DFT results

hybrid DFT (HSE06) gives BaFeRhP2 (I-4m2) a unit cell volume of 185.9 Å³, a number of formula units Z of 2 and a volume per atom of 18.59 Å³.
DFT (PBEsol) predicts that ScMnGe (P-62m, no. 189) has a volume of the unit cell of 141.8 Å³ and a number of atoms in the cell of 9.
optB88-vdW gives C6H10O3 (P3_2, no. 145) a cell volume of 468.5 Å³ and a number of atoms in the cell of 57.
r²SCAN+D3(BJ)-ATM gives Li5NCl2 (R-3m, no. 166) a unit cell volume (hexagonal axes) of 317.0 Å³, a number of atoms in the cell of 24 and a volume per atom of 13.21 Å³.
GFN1-xTB (tight binding) gives SnSi5C6 (R3, no. 146) a unit cell volume (hexagonal axes) of 416.7 Å³, a number of atoms in the cell of 36 and a volume per atom of 11.57 Å³.
DFT (r2SCAN) predicts that Rb2MgSiO4 (Cmc2_1, no. 36) has a volume of the conventional unit cell of 539.8 Å³ and a number of atoms in the cell of 32.
r²SCAN+rVV10 predicts that CSe2 (Pnma) has a conventional cell volume (12 atoms) of 343.1 Å³.
DFT (PBEsol) gives Cs6BiSbTe6 (R3m, no. 160) a volume of the conventional unit cell (hexagonal axes, Z = 3) of 1924 Å³.